First-principles data

Formula & Symmetry & System & Method & Remark & Result \\
\hline
Sr2Mg6Ag3 & P-62m & - & r²SCAN & - & plasma frequency ωp 5.06 eV; r.m.s. Fermi speed 6.81 ×10⁵ m/s; interconnect figure of merit ρλ 13.9 ×10⁻¹⁶ Ω m²; minimum unscreened plasma frequency 4.67 eV; plasma frequency along the direction where it is highest 5.76 eV; electrical resistivity times electron mean free path (ρ·λ) for transport along the best axis 11.1 ×10⁻¹⁶ Ω m² \\
Zn4Ta2O9 & P-3c1 & - & r²SCAN & - & K0 178 GPa \\
Bi14Mo5O36 & C2 & - & r²SCAN & - & high-frequency dielectric constant 5.34; ionic dielectric constant ε_ion 32.0; index of refraction (n) 2.31; refractive index anisotropy (Δn) 0.013; normal-incidence reflectance below the band gap 0.157; αe 118 Å³ per formula unit \\
KAg2RhCl6 & R-3 & - & r2SCAN+rVV10 & - & Vzz(K) -0.73 ×10²¹ V/m²; quadrupole asymmetry parameter for potassium 0.00; K quadrupolar coupling magnitude 1.07 MHz; frequency of the uppermost K NQR line 0.536 MHz; Vzz(Ag) 4.82 ×10²¹ V/m²; quadrupole asymmetry parameter for silver 0.00 \\
NaAc2FeO6 & Fm-3m & - & GGA-PBEsol & not the ground state & electron effective mass m* 1.08 m₀ \\
AuGaO2 & R-3m & - & r²SCAN & - & phonon band center 321 cm-1; Debye temp. (from avg. phonon frequency) 617 K; largest phonon DOS gap 7 cm-1; ZPVE 59.8 meV per atom; constant-volume specific heat capacity at 298 K 0.265 J/(g K) \\
MgPdTe & C2 & - & r²SCAN & - & hull distance 83 meV per atom; atomisation energy per atom 3.39 eV atom⁻¹; D_calc 6.72 g/cc; energy of formation including the spin-orbit interaction -0.690 eV atom⁻¹ \\
La4O4S3 & Amm2 & - & r²SCAN & - & constant-volume specific heat capacity at 298 K 0.336 J/(g K) \\
Cs2Li14Pb3O14 & Immm & - & r²SCAN & - & hull distance 0.0 meV per atom; atomisation energy per atom 3.93 eV atom⁻¹; D_calc 5.29 g/cc; energy of formation including the spin-orbit interaction -1.739 eV atom⁻¹ \\
ABW-type LiZnPO4·H2O & - & hole carriers & HSE06 with spin–orbit coupling & The holes are so heavy that they may hop rather than move in bands, which the calculation assumes & Seebeck coefficient at 300 K and a carrier concentration of 1e+18 cm⁻³ 757 uV/K; Seebeck coefficient at 300 K and a carrier concentration of 1e+19 cm⁻³ 559 uV/K; Seebeck coefficient at 300 K and a carrier concentration of 1e+20 cm⁻³ 361 uV/K; Seebeck coefficient at 300 K and a carrier concentration of 1e+21 cm⁻³ 163 uV/K \\
Li5MnO4 & P-1 & - & HSE & - & calculated energy band gap 4.4 eV \\
ordered Hf0.5Zr0.5O2 & Pc & (Y_Zr + Mg_Hf) complex, ordered alloy structure & r²SCAN & the host may rearrange around Mg_Hf–Y_Zr(0) & acceptor ionization energy (0/−) 0.50 eV \\
MnPdPt2O6 & Cmmm & - & r2SCAN+U & - & D_calc 9.45 g/cc; energy above the convex hull of competing phases -15 meV per atom \\
BaPdZn2Ga & P4/mmm & - & r²SCAN & - & Ba atomic magnetic moment μ(Ba) 0.06 μ_B; Pd atomic magnetic moment μ(Pd) 0.04 μ_B \\
NaEu3(SO4)4 & Pm & - & r²SCAN & - & calculated energy band gap 0.0 eV \\
ScMnRuGe2 & I-4m2 & in the YMnRuGe2 lattice & PBEsol+DMFT & - & largest local d moment surviving at long times in the paramagnet 2.856 μ_B; instantaneous d-shell moment (maximum over sites) 3.166 μ_B \\
KC3O5N4H & P-1 & electrons & HSE06 with spin–orbit coupling & The electrons are so heavy that they may hop rather than move in bands, which the calculation assumes & largest ratio of power factor to scattering time at 300 K 4.8 ×10¹⁰ W/(m K² s); largest ratio of power factor to scattering time at 600 K 3.5 ×10¹⁰ W/(m K² s); largest ratio of power factor to scattering time at 900 K 2.6 ×10¹⁰ W/(m K² s) \\
bixbyite In2O3 & Ia-3 & (H_i + N_O) complex & r²SCAN & - & metastable triple donor level (3+/2+) above Ev 0.34 eV; metastable double donor level (2+/+) above Ev 0.23 eV; metastable donor level (+/0) above Ev 0.27 eV \\
Ca2NiIr3Ga4 & P-4m2 & - & r²SCAN & - & Fermi-level DOS including spin-orbit effects 0.36 per eV per atom \\
MgBeSn2P2As2 & P1 & biaxially strained by +2% in the (001) plane & PET-OMat-S (machine-learned potential) & - & wavenumber of the lowest-lying optical phonon at the Brillouin zone centre (negative if imaginary) 78.20 cm-1 \\
KYbBr3 & Cm & - & r2SCAN+rVV10 & - & hull distance 83 meV per atom; atomisation energy per atom 3.57 eV atom⁻¹; D_calc 4.18 g/cc; energy of formation including the spin-orbit interaction -2.021 eV atom⁻¹ \\
a-AlN (atomic ratio Al:N = 50:50) & - & point defect C_N, averaged over sites, EF = E_VBM, chemical potentials from graphite and the N2 molecule & r²SCAN & the same calculation in HSE06 failed its lab check in oxides; a learned potential made the glass & defect formation energy E_f in the +2 charge state 3.65 eV; defect formation energy E_f in the +1 charge state 3.79 eV; defect formation energy E_f in the 0 charge state 4.45 eV; defect formation energy E_f in the -1 charge state 5.38 eV \\
Na4Y2ScInS8 & C2/m & +3% biaxial strain in the (100) plane, other dimensions held & r²SCAN & - & mean nearest-neighbour distance 2.727 Å; d_min(Y–first shell) 2.739 Å; d_max from Y to its first coordination shell 2.775 Å \\
Sr2MgAs2 & Cmc21 & - & HSE & - & calculated Eg^dir 1.89 eV; calculated band gap in the presence of spin-orbit coupling 1.78 eV \\